Zn2Cu2SSe3 (space group Cmmm) by PBEsol+DMFT -> Sommerfeld coefficient γ 6.224 mJ/(mol K²)
Pt3PdLa4Ge4N4 (space group I-42m) by PBEsol+DMFT -> Sommerfeld coefficient γ 11.39 mJ/(mol K²)
Ni3Pt2Ir2 (space group C2/m) by PBEsol+DMFT -> Sommerfeld coefficient γ 40.425 mJ/(mol K²)
CrV4 (space group R-3m) by PBEsol+DMFT -> Sommerfeld coefficient γ 21.530 mJ/(mol K²)
SrCu2PF8 (space group P-1) by PBEsol+DMFT -> Sommerfeld coefficient γ 9.20 mJ/(mol K²)
L21 SnNi2Zr, (110)-oriented surface, t_film = 4.4 Å by PBEsol+DMFT -> Sommerfeld coefficient γ 8.460 mJ/(mol K²)
VW3Si2C6 (space group P3m1), external pressure of 5 GPa by PBEsol+DMFT -> Sommerfeld coefficient γ 20.72 mJ/(mol K²)
VTi5 (space group P-62m) by PBEsol+DMFT -> Sommerfeld coefficient γ 30.858 mJ/(mol K²)
SnVS4 (space group C2/m), nanosheet, 2-layer by PBEsol+DMFT -> Sommerfeld coefficient γ 18.612 mJ/(mol K²)
TiHf2Se4Te2 (space group Cm) by PBEsol+DMFT -> Sommerfeld coefficient γ 4.428 mJ/(mol K²)
YTiP2 (space group R-3m) by PBEsol+DMFT -> Sommerfeld coefficient γ 6.484 mJ/(mol K²)
Ni2FeMn (space group R3m) by PBEsol+DMFT -> Sommerfeld coefficient γ 23.072 mJ/(mol K²)
Ti2TaMoCo12 (space group Fmm2) by PBEsol+DMFT -> Sommerfeld coefficient γ 129.89 mJ/(mol K²)
CaMo2O5 (space group P21/m) by PBEsol+DMFT -> Sommerfeld coefficient γ 10.480 mJ/(mol K²)
Mn6Si3Ge (space group R3m), at 6 GPa by PBEsol+DMFT -> Sommerfeld coefficient γ 88.17 mJ/(mol K²)
Rh2CsAs2 (space group I4/mmm), (101)-oriented surface, t_film = 7.7 Å by PBEsol+DMFT -> Sommerfeld coefficient γ 11.655 mJ/(mol K²)
Ti6Nb3Fe2Co (space group Cmmm) by PBEsol+DMFT -> Sommerfeld coefficient γ 35.94 mJ/(mol K²)
TaCo2B2 (space group I4/mmm), -2.25% biaxial strain in the (110) plane by PBEsol+DMFT -> Sommerfeld coefficient γ 6.585 mJ/(mol K²)
Sn2Rh (space group Cmce), +1% uniaxial deformation along [100] by PBEsol+DMFT -> Sommerfeld coefficient γ 2.406 mJ/(mol K²)
ZnCr2 (space group I4/mmm) by PBEsol+DMFT (remark: not the ground state) -> Sommerfeld coefficient γ 6.135 mJ/(mol K²)
ε-Ti2N (space group P42/mnm) by PBEsol+DMFT -> Sommerfeld coefficient γ 4.377 mJ/(mol K²)
PtPdSi (space group P4/nmm) by PBEsol+DMFT -> Sommerfeld coefficient γ 1.173 mJ/(mol K²)
TiSe (space group P-6m2), with the lattice vectors of ZrSe by PBEsol+DMFT -> Sommerfeld coefficient γ 1.102 mJ/(mol K²)
Ga2NiSc (space group Cmcm), (010)-oriented surface, t_film = 4.7 Å by PBEsol+DMFT -> Sommerfeld coefficient γ 8.908 mJ/(mol K²)
Co2Ni3Al3 (space group Amm2) by PBEsol+DMFT -> Sommerfeld coefficient γ 44.416 mJ/(mol K²)
anti-CdI2-type Ti2O (space group P-3m1), -2% uniaxial strain along [1-100] by PBEsol+DMFT -> Sommerfeld coefficient γ 3.156 mJ/(mol K²)
Pd2CaPSi (space group I4mm) by PBEsol+DMFT -> Sommerfeld coefficient γ 4.490 mJ/(mol K²)
VZrTaN3 (space group P-6) by PBEsol+DMFT -> Sommerfeld coefficient γ 5.724 mJ/(mol K²)
AlV2 (space group I4/mmm) by PBEsol+DMFT -> Sommerfeld coefficient γ 8.049 mJ/(mol K²)
Al6Nb (space group C2/m), +1.6% uniaxial deformation along [001], cell otherwise fixed by PBEsol+DMFT -> Sommerfeld coefficient γ 8.246 mJ/(mol K²)
NiRuY2 (space group P4/mmm) by PBEsol+DMFT -> Sommerfeld coefficient γ 4.492 mJ/(mol K²)
VMoTe4 (space group P-3m1), ε_biax = +2% in the (0001) plane, all other strains zero by PBEsol+DMFT -> Sommerfeld coefficient γ 21.834 mJ/(mol K²)